{"formula": "MgTaPt2", "sg": "P4/mmm", "xc": "r2SCAN", "lowest Γ-point phonon frequency excluding acoustic modes (imaginary reported as negative) [cm^-1]": 89.19, "orientation-averaged linear thermal expansion coefficient αL(300 K) [×10⁻⁶ K⁻¹]": 9.844, "Grüneisen coefficient at a temperature of 300 K": 2.134, "Cp at room temperature [J/(mol K)]": 96.88, "S at 298.15 K [J/(mol K)]": 139.60}
{"formula": "LaMn5Ge3", "sg": "Cmcm", "xc": "r2SCAN", "hull distance [meV/atom]": 39, "crystal binding energy relative to isolated atoms [eV/atom]": 3.92, "density of states at the Fermi level [per eV per atom]": 0.56, "bare electronic specific heat coefficient γ [mJ/(mol K²)]": 11.88, "calculated density [g/cm^3]": 6.48}